Computed values

LaMnAs (P4/nmm) / rVV10 / N(E) within ~0.2 eV of EF: 0.643 states/eV per atom / electron spin polarization in an energy window around EF: -27.82 % / arithmetic mean of the Voigt and Reuss shear moduli: 40.67 GPa / VRH Young's modulus: 101.9 GPa / elastic modulus C11: 137.1 GPa / elastic modulus C12: 71.67 GPa
Y3Pt4Ge4 (Immm) / r²SCAN / imaginary part of the dielectric constant due to interband transitions at 0.5 eV: 18 / imaginary part of the dielectric constant due to interband transitions at 0.75 eV: 17 / imaginary part of the dielectric constant due to interband transitions at 1 eV: 14 / imaginary part of the dielectric constant due to interband transitions at 1.25 eV: 12 / imaginary part of the dielectric constant due to interband transitions at 1.5 eV: 14 / imaginary part of the dielectric constant due to interband transitions at 2 eV: 20
C20H12FeN8Pt (P-1), p-type conduction / r2SCAN + SOC / Seebeck coefficient α for a doping density of 1e+18/cm³ at 600 K: 736 uV/K / Seebeck coefficient α for a doping density of 1e+19/cm³ at 600 K: 537 uV/K / Seebeck coefficient α for a doping density of 1e+20/cm³ at 600 K: 341 uV/K / Seebeck coefficient α for a doping density of 1e+21/cm³ at 600 K: 158 uV/K
hexagonal SrNiO3 (P6_3/mmc), +2.4% equibiaxial strain in (11-20) / PET-MAD-S 1.6 (machine-learned potential) / V/N: 12.4 A^3/atom
Ta4CrFe3 (P4/mmm) / r²SCAN / shear modulus: 88.3 GPa / modulus of elasticity: 233 GPa / Poisson's coefficient ν: 0.32 / D_calc: 13.6 g/cc / bulk modulus under hydrostatic loading: 213 GPa / universal elastic anisotropy index: 0.11
ZnNi9O10 (P-1) / r2SCAN+U / Vzz(Zn): -0.082 ×10²¹ V/m² / Zn-site field-gradient asymmetry parameter: 0.52 / magnitude of e²qQ/h at the Zn site: 0.241 MHz / highest nuclear quadrupole resonance frequency of zinc: 0.069 MHz
CaZrPd2 (P4/mmm) / HLE17 / computed band gap: 0.00 eV
Li3Zr3PdPt2Ga3 (Imm2) / MS-B86bl (remark: doubtful) / hole effective mass (harmonic mean over directions): 0.796 m₀
a-NbTaO5/4H-SiC stack / r2SCAN with hybrid band edges (remark: a learned potential made the glass; this method failed a lab check: barrier for electrons) / conduction band offset (CBO, NbTaO5 minus 4H-SiC): 0.054 eV
Ti5MoMn6 (001) (Immm), film thickness 18.7 Å / GGA-PBEsol / surface energy σ: 2.88 J/m^2
Zr5Cu4Zn (P4/mmm) / r²SCAN / Drude plasma energy ħΩ_p: 3.37 eV / rms Fermi velocity ⟨v_F²⟩^(1/2): 3.58 ×10⁵ m/s / ρλ: 16.9 ×10⁻¹⁶ Ω m² / smallest intraband plasma frequency: 2.71 eV / maximum plasma energy ħω_p: 3.65 eV / electrical resistivity times electron mean free path (ρ·λ) for transport along the best axis: 14.2 ×10⁻¹⁶ Ω m²
Ba2PdH4 (I4/mmm) / vdW-DF-cx / V/N: 17.2 A^3/atom
OsCl4 (Cmmm) / rev-vdW-DF2 / V/N: 23.2 A^3/atom
RaAg2O4 (I4_1/a) / r2SCAN shifted to the HSE06 gap / computed E_onset − Eg: 0.05 eV / threshold energy for direct absorption of 10 per micrometer: 2.79 eV / linear absorption coefficient (direct transitions, 589 nm): 0.00 per μm / ideal solar cell efficiency for a 0.5 μm thick absorber with direct absorption only: 13.0 %
Ti5Ir3 (P4/mmm) / r²SCAN / density of states at the Fermi energy: 0.56 per eV per atom
La2Ni4AuSi3 (P-4m2) / r²SCAN / La 5d PDOS at EF (states/eV/La atom): 0.72 / La 4f PDOS at EF (states/eV/La atom): 0.084 / Ni 3d PDOS at EF (states/eV/Ni atom): 0.68 / Au 5d PDOS at EF (states/eV/Au atom): 0.18 / Si 3p PDOS at EF (states/eV/Si atom): 0.56